Simulation summary

gallium sesquisulfide (R-3c, no. 167) by PET-MAD-S 1.6 (machine-learned potential) → cell volume (hexagonal axes) 544.5 Å³, number of formula units Z 6